First-principles data

| formula | space group | functional | result |
|---|---|---|---|
| CoNiPd | Imm2 | r2SCAN meta-GGA | volume of the conventional unit cell (Z = 2) 73.51 Å³ |
| Al2S2Se | C2/m | SevenNet-l3i5+D3(BJ) (machine-learned potential) | unit-cell volume (20 atoms) 399.6 Å³ |
| Rh$_2$RuTa | Cmcm | DFT (PBEsol) | unit cell volume 228.0 Å³; number of atoms in the cell 16 |
| Mg$_2$Pb$_2$S$_3$Se | Cmm2 | HSE06 hybrid DFT | cell volume V 472.2 Å³; number of atoms in the cell 16; volume per atom 29.51 Å³ |
| AlGeTe3 | P-31m | rVV10 | volume of the unit cell 308.1 Å³; number of formula units Z 2 |
| OsSb$_2$ (osmium diantimonide) | Pnnm | r2SCAN+rVV10 | cell volume V 128.7 Å³; number of atoms in the cell 6 |
| zincite (zinc(II) oxide) | - | r2SCAN meta-GGA | unit cell volume (Z = 2) 47.56 Å³ |
| Cs$_2$F$_6$NaTi | C2/m | r2SCAN+U | unit cell volume (60 atoms) 1036 Å³; volume per atom 17.27 Å³ |
| CNaP | Cc | r2SCAN meta-GGA | cell volume V (12 atoms) 273.2 Å³ |
| Ag$_2$Pd$_7$ | P$\bar{3}$1m | EAM (force field) | unit-cell volume (9 atoms) 136.2 Å³ |
| ZrRhSb | F-43m | DFT (PBEsol) | unit-cell volume (Z = 4) 244.3 Å³ |
| Br$_3$ClCs$_2$Ge | Immm | SCAN+rVV10 | volume of the unit cell (14 atoms) 509.7 Å³; volume per atom 36.40 Å³ |
| CuS$_2$Zn | Pmc2$_1$ | PET-OMAD-S (machine-learned potential) | unit-cell volume 144.1 Å³; number of formula units Z 2 |
| C$_4$GePb$_5$ | R3m | DFT (PBEsol) | cell volume V (hexagonal axes) 642.2 Å³; number of atoms in the cell 30 |
| NiV | Pmma | MEAM (force field) | volume of the unit cell 148.5 Å³; number of atoms in the cell 12 |
| O$_5$Sr$_2$Zn$_3$ | Immm | r2SCAN meta-GGA | conventional cell volume 258.2 Å³; number of atoms in the cell 20 |